Calculated properties

* geikielite (magnesium titanium trioxide), Bi substituting for Ti: the study of a defect in HSE06 (with r2SCAN's lattice and size correction) depth of the defect donor level from the conduction band edge (HSE06 hybrid functional) 2.41 eV, HSE06 defect acceptor level above the VBM 2.99 eV, deepest defect level from the nearest band edge (HSE06) 2.41 eV
* Te2S (space group C2), interstitial H: the study of a defect in HSE06 (with r2SCAN+rVV10's lattice and size correction) depth of the defect donor level from the conduction band edge (HSE06 hybrid functional) 0.33 eV, HSE06 defect acceptor level above the VBM 1.02 eV, deepest defect level from the nearest band edge (HSE06) 0.33 eV, HSE06 defect formation energy of interstitial hydrogen in the +1 charge state (Fermi level at the VBM, H<sub>2</sub> gas reservoir) 0.64 eV
* lead monosulfide (space group Cmcm, no. 63), Se interstitial: the study of a defect in HSE06 (with r2SCAN+rVV10's lattice and size correction) depth of the defect donor level from the conduction band edge (HSE06 hybrid functional) 1.35 eV, HSE06 defect acceptor level above the VBM 1.55 eV, deepest defect level from the nearest band edge (HSE06) 0.30 eV
* TaCu<sub>2</sub>AgSe<sub>4</sub> (space group P-42m, no. 111), H interstitial: the study of a defect in HSE06 (with r2SCAN's lattice and size correction) depth of the defect donor level from the conduction band edge (HSE06 hybrid functional) 1.29 eV, HSE06 defect acceptor level above the VBM 1.11 eV, deepest defect level from the nearest band edge (HSE06) 1.11 eV, HSE06 defect formation energy of interstitial hydrogen in the +1 charge state (Fermi level at the VBM, H<sub>2</sub> gas reservoir) 1.34 eV
* SnIn<sub>2</sub>CdAs<sub>4</sub> (space group I-42m, no. 121), Si substituting for Cd: a hydrogen-like model (on r2SCAN's band mass) (remark: a hydrogen-like estimate) depth of the defect donor level from the conduction band edge (HSE06 hybrid functional) 0.00 eV, deepest defect level from the nearest band edge (HSE06) 0.01 eV
* ordered AlSe<sub>0.25</sub>S<sub>0.75</sub> (space group P6<sub>3</sub>/mmc, no. 194), S-site vacancy: the study of a defect in HSE06 (with r2SCAN+rVV10's lattice and size correction) depth of the defect donor level from the conduction band edge (HSE06 hybrid functional) 1.76 eV, HSE06 defect acceptor level above the VBM 1.95 eV, ΔE between deepest V_S level and nearest band edge (HSE06) 0.22 eV